DFT results

At2 Sn1, atomically thin sheet, two layers, parallel, At over At; DFT (LDA); bilayer binding energy: 0.075 J/m2
SnHgSe2, sheet, two layers, parallel, Se over Sn; r²SCAN+D3(BJ); bilayer binding energy: 0.295 J/m2
H1 Nb1 S2, atomically thin sheet, two layers, turned 180°, S over Nb; rev-vdW-DF2; bilayer binding energy: 0.342 J/m2
BSe, sheet, two layers, turned 180°, Se over a hollow; DFT (LDA); bilayer binding energy: 0.107 J/m2
Pb1 Se1 Te1 Zn1, atomically thin sheet, two layers, turned 180°, Se over a hollow; rVV10; bilayer binding energy: 0.343 J/m2